Calculated properties

| Crystal | Space group | Theory | Result |
|---|---|---|---|
| cerium americium oxide (Ce₆AmO₁₂) | R-3 | r2SCAN+U | modulus of the Ce atomic spin moment with SO coupling 0.55 μ_B; modulus of the Am atomic spin moment with SO coupling 4.88 μ_B; net spin magnetic moment including spin–orbit interaction 8.75 μB per formula unit |
| uranium plutonium fluoride (UPu₂F₈) | C2/m | r2SCAN+U | modulus of the U atomic spin moment with SO coupling 2.38 μ_B; modulus of the Pu atomic spin moment with SO coupling 4.62 μ_B; net spin magnetic moment including spin–orbit interaction 13.64 μB per formula unit |
| CoPt₂ intermetallic | P-3m1 | r2SCAN | modulus of the Co atomic spin moment with SO coupling 2.16 μ_B; modulus of the Pt atomic spin moment with SO coupling 0.21 μ_B |
| MnNiRhSn | F-43m | r2SCAN | modulus of the Mn atomic spin moment with SO coupling 3.96 μ_B; modulus of the Ni atomic spin moment with SO coupling 0.57 μ_B; modulus of the Rh atomic spin moment with SO coupling 0.42 μ_B; net spin magnetic moment including spin–orbit interaction 4.96 μB per formula unit |
| barium calcium americium oxide (Ba₃CaAm₂O₉) | P-3m1 | r2SCAN | modulus of the Am atomic spin moment with SO coupling 3.69 μ_B |
| sodium thallium manganese bromide (NaTlMnBr₆) | P312 | r2SCAN+U+rVV10 | modulus of the Mn atomic spin moment with SO coupling 4.53 μ_B |
| Ni2Pt | Pnma | r2SCAN | modulus of the Ni atomic spin moment with SO coupling 0.92 μ_B; modulus of the Pt atomic spin moment with SO coupling 0.37 μ_B; net spin magnetic moment including spin–orbit interaction 2.05 μB per formula unit |
| Y₄FeAu intermetallic | C2/c | r2SCAN | modulus of the Y atomic spin moment with SO coupling 0.26 μ_B; modulus of the Fe atomic spin moment with SO coupling 2.38 μ_B |
| thallium gallium chromium chloride (Tl₂GaCrCl₆) | P-1 | r2SCAN+U+rVV10 | modulus of the Cr atomic spin moment with SO coupling 2.85 μ_B |
| cobalt gold telluride (CoAuTe₄) | P2/m | r2SCAN+rVV10 | modulus of the Co atomic spin moment with SO coupling 0.28 μ_B; net spin magnetic moment including spin–orbit interaction 0.16 μB per formula unit |
| FeRaIO₆ | P312 | r2SCAN | modulus of the Fe atomic spin moment with SO coupling 3.92 μ_B |
| potassium protactinium uranium telluride (K₄Pa₃UTe₈) | R-3m | r2SCAN+rVV10 | modulus of the Pa atomic spin moment with SO coupling 1.38 μ_B; modulus of the U atomic spin moment with SO coupling 2.64 μ_B |
| lanthanum nickel plutonium oxide (LaNiPuO₆) | P-31c | r2SCAN+U | modulus of the Ni atomic spin moment with SO coupling 1.67 μ_B; modulus of the Pu atomic spin moment with SO coupling 1.07 μ_B |
| TaFe2Pd8 | C2/m | r2SCAN | modulus of the Ta atomic spin moment with SO coupling 0.15 μ_B; modulus of the Fe atomic spin moment with SO coupling 3.45 μ_B; net spin magnetic moment including spin–orbit interaction 7.54 μB per formula unit |
| TiNb₂Sn intermetallic | Ama2 | r2SCAN | modulus of the Ti atomic spin moment with SO coupling 0.35 μ_B |
| cubic VPbO₃ | Pm-3m | r2SCAN+U | modulus of the V atomic spin moment with SO coupling 0.93 μ_B; net spin magnetic moment including spin–orbit interaction 1.00 μB per formula unit |
| barium iron neptunium oxide (BaFeNpO₅) | C2/c | r2SCAN+U | modulus of the Fe atomic spin moment with SO coupling 3.32 μ_B; modulus of the Np atomic spin moment with SO coupling 1.03 μ_B; net spin magnetic moment including spin–orbit interaction 4.94 μB per formula unit |
| MnNiPtCu intermetallic | F-43m | r2SCAN | modulus of the Mn atomic spin moment with SO coupling 3.78 μ_B; modulus of the Ni atomic spin moment with SO coupling 0.74 μ_B; modulus of the Pt atomic spin moment with SO coupling 0.24 μ_B; net spin magnetic moment including spin–orbit interaction 4.65 μB per formula unit |
| Hf2CrIn | P4/mmm | r2SCAN | modulus of the Hf atomic spin moment with SO coupling 0.15 μ_B; modulus of the Cr atomic spin moment with SO coupling 0.78 μ_B |